DFT results

Within PBEsol+SOC, FePbF6 [Fm-3m] (remark: another spin order may be lower) is found to have a magnetic moment of 4.07 μB/formula unit. Within PBE+U, Sr₃CuCrO₆ [#15] is found to have a magnetic moment of 0.00 μB/formula unit. MnNi₂BeP [#129] was studied in r²SCAN+rVV10, where its magnetic moment equals 0.00 μB/formula unit. Within r2SCAN, Cs₂CoBrF₃ [#164] is found to have a magnetic moment of 0.00 μB/formula unit.